We ran r2SCAN on Cd6Ba2Ge3 (space group P-62m) and found that its London penetration depth without defects in r2SCAN, with any correction for spin-orbit coupling is 93 nm, its coherence length without defects in r2SCAN, with any correction for spin-orbit coupling is 1643 nm, its product of λ and the phonons' mean square energy in r2SCAN, with any correction for spin-orbit coupling is 57 meV² and its logarithmic mean energy of the phonons that couple in r2SCAN, with any correction for spin-orbit coupling is 9.7 meV.